Computed values

GGA-PBE gives L10 MnNi (P4/mmm) a unit-cell volume (2 atoms) of 24.88 Å³ and a volume per atom of 12.44 Å³.
GGA-PBE gives γ-zirconium monohydride a unit cell volume of 52.38 Å³ and a number of formula units Z of 2.
HSE06 hybrid DFT gives rhombohedral La₄Te₃ (R-3m) a volume of the conventional unit cell (hexagonal axes) of 755.5 Å³, a number of atoms in the cell of 21 and a volume per atom of 35.97 Å³.
rigid-ion Morse (force field) predicts that hexagonal gadolinium(III) oxide has a volume of the conventional unit cell of 74.34 Å³, a number of formula units Z of 1 and a volume per atom of 14.87 Å³.
SCAN predicts that monoclinic GeIn₂Na₂S₆ (Cc) has a volume of the unit cell of 1117 Å³ and a number of atoms in the cell of 44.
r2SCAN meta-GGA gives cubic NbO₃Sr a cell volume (Z = 1) of 65.85 Å³ and a volume per atom of 13.17 Å³.
r2SCAN meta-GGA gives Ti2SiGe (Pmmm) a cell volume of 60.88 Å³ and a number of atoms in the cell of 4.
GGA-PBEsol predicts that 2H-gallium(III) phosphide has a unit cell volume of 80.32 Å³, a number of formula units Z of 2 and a volume per atom of 20.08 Å³.
r²SCAN+rVV10 gives monoclinic GeSb₂Se₅ (P2₁/c) a conventional cell volume (64 atoms) of 1809 Å³ and a volume per atom of 28.26 Å³.
GGA-PBE predicts that tetragonal HfNb₂O₉Pb₃ (P4/mmm) has a cell volume of 207.8 Å³ and a number of formula units Z of 1.
r2SCAN meta-GGA predicts that orthorhombic CdLi₃Rb₃S₆Zn₂ (F222) has a volume of the conventional unit cell (60 atoms) of 1351 Å³.
r²SCAN+rVV10 gives rhombohedral Hg₃MgO₄ (R-3m) a cell volume (hexagonal axes) of 354.2 Å³ and a number of formula units Z of 3.
PET-OMat-S (machine-learned potential) predicts that cubic Cd₃NZn (Pm-3m) has a volume of the conventional unit cell (Z = 1) of 99.77 Å³.
HSE06 hybrid DFT predicts that orthorhombic Au₂O₃Si (P2₁2₁2₁) has a unit cell volume (Z = 4) of 386.2 Å³ and a volume per atom of 16.09 Å³.
r²SCAN+D4 gives tetragonal AgGa₄InS₄Se₄ (P-42m) a unit cell volume (Z = 1) of 332.2 Å³ and a volume per atom of 23.73 Å³.
PBE0 predicts that CsCl-type thallous chloride has a cell volume of 58.18 Å³ and a number of atoms in the cell of 2.
r²SCAN+U gives tetragonal CoF₃ (cobalt(III) fluoride) (I4/mcm) a cell volume V of 221.0 Å³ and a number of atoms in the cell of 16.
r²SCAN+rVV10 predicts that IrSiS (P21/c) has a cell volume (12 atoms) of 189.8 Å³.
r²SCAN+rVV10 gives monoclinic CeCs₃Se₆Y₂ (C2/m) a cell volume V (24 atoms) of 791.3 Å³.
r²SCAN+rVV10 gives rhombohedral AlBaNiPd (R3m) a conventional cell volume (hexagonal axes) of 267.6 Å³, a number of atoms in the cell of 12 and a volume per atom of 22.30 Å³.
PET-MAD-S 1.6 (machine-learned potential) gives Ga2NAs (P3m1) a cell volume of 66.74 Å³ and a number of atoms in the cell of 4.
r²SCAN+rVV10 gives rhombohedral CaGe₂Pt (R-3m) a cell volume (hexagonal axes, Z = 3) of 240.1 Å³ and a volume per atom of 20.01 Å³.
r2SCAN meta-GGA predicts that cubic Al₃GaNi₃ (Ia-3d) has a unit cell volume of 1452 Å³ and a number of atoms in the cell of 112.
r2SCAN meta-GGA gives LiMgP (P63mc) a volume of the unit cell (6 atoms) of 107.6 Å³ and a volume per atom of 17.93 Å³.
r2SCAN meta-GGA predicts that Ba2Pd3PtGa4 (P-4m2) has a volume of the unit cell (10 atoms) of 212.3 Å³.
r²SCAN+D3(BJ) predicts that TiO2 (Fd-3m) has a conventional cell volume (Z = 8) of 579.1 Å³.
MACE-MPA-0 (machine-learned potential) gives tetragonal TiSe₂ (titanium(IV) selenide) (P4₂/mnm) a volume of the unit cell of 140.2 Å³ and a number of atoms in the cell of 6.
GGA-PBEsol predicts that MgCdSn2P4 (I-4) has a unit cell volume of 399.1 Å³, a number of atoms in the cell of 16 and a volume per atom of 24.95 Å³.
HSE06 hybrid DFT gives rhombohedral Al₂C₃Ga₂ (R-3m) a conventional cell volume (hexagonal axes) of 250.3 Å³ and a number of formula units Z of 3.
r2SCAN meta-GGA predicts that beta-diplatinum silicide has a cell volume V (9 atoms) of 131.4 Å³.
r²SCAN+U predicts that triclinic Cu₂FO₂Rh (P-1) has a cell volume V of 571.7 Å³, a number of atoms in the cell of 48 and a volume per atom of 11.91 Å³.
r²SCAN+D4 gives orthorhombic AuClTe₂ (Cmcm) a volume of the unit cell (Z = 4) of 437.4 Å³.